Computed values

Q: What does r2SCAN meta-GGA give for Sc5O6 (C2/m)?
A: The stiffness coefficient c46 is 24.0 GPa.

Q: What does r2SCAN meta-GGA give for orthorhombic La3 Ni6 Zn5 (Immm)?
A: The modulus of rigidity is 25.4 GPa, the modulus of elasticity is 69.7 GPa, the Poisson ratio is 0.37, the ρ is 7.71 g/cm3, the bulk modulus −V(∂P/∂V) is 89.7 GPa and the Ranganathan–Ostoja-Starzewski anisotropy index is 4.2.

Q: What does r2SCAN shifted to the HSE06 gap give for Eu2H3Cl (P-3m1)?
A: The index of refraction at 589 nm for light polarized perpendicular to the c-axis is 2.77 and the refractive index nc at 589 nm is 2.62.

Q: What does r2SCAN meta-GGA give for rhombohedral F6 Mg1 Rb4 (R3̄c)?
A: The maximum phonon wavenumber is 446 cm-1, the highest longitudinal-optic mode frequency at the Brillouin zone centre is 446 cm-1, the mean phonon frequency is 188 cm-1, the Debye temp. (from avg. phonon frequency) is 362 K, the width of the largest phonon bandgap is 37 cm-1 and the zero-point energy is 35.0 meV/atom.

Q: What does r2SCAN meta-GGA give for cubic Ir7 Sn1 (Fm3̄m)?
A: The volume is 14.8 Å3/atom.

Q: What does DFT (PBEsol) give for tetragonal ordered KNa₀.₅Li₀.₅Te (P4̄m2) (remark: doubtful)?
A: The hole effective mass (harmonic mean over directions) is 0.652 m_0.

Task: estimate the a learned potential result for amorphous Ge₁₆Sb₁₇Se₆₇.
Answer: mass density 4.525 g/cm3 and number density of atoms 31.971 atoms/nm³

Q: What does r2SCAN+rVV10 give for the (100) surface plane of monoclinic Bi1 K1 Mg2 Se1 (P2₁/c)?
A: The valence band maximum below the vacuum level is 4.39 eV.